Computed values

Calculations on orthorhombic Y$_2$CuSe (Cmcm) with PET-OMAD-S (machine-learned potential) yield a cell volume V (16 atoms) of 356.4 Å³.
With PET-MAD-S 1.6+D3(BJ) (machine-learned potential), we obtain for CFN (P4/nmm) a cell volume V of 104.5 Å³ and a number of atoms in the cell of 6.
Calculations on orthorhombic GeBrCl (Pmn2$_1$) with optB88-vdW yield a cell volume V of 168.9 Å³ and a number of atoms in the cell of 6.
Calculations on cubic IrMgIn$_3$ (Pm$\bar{3}$m) with PBEsol yield a cell volume V of 135.6 Å³, a number of atoms in the cell of 5 and a volume per atom of 27.12 Å³.
Calculations on Bi2CuInO6 (C2/m) with r²SCAN+rVV10 yield a cell volume V of 269.2 Å³ and a number of atoms in the cell of 20.
Calculations on tetragonal Rh$_5$Cu (P4/mmm) with r2SCAN yield a cell volume V of 80.42 Å³, a number of formula units Z of 1 and a volume per atom of 13.40 Å³.
Calculations on tetragonal AgAlSnTe$_4$ (I$\bar{4}$) with HSE06+D3 yield a cell volume V (Z = 2) of 436.7 Å³.
Calculations on orthorhombic iridium monosilicide with r2SCAN yield a cell volume V of 113.0 Å³ and a number of formula units Z of 4.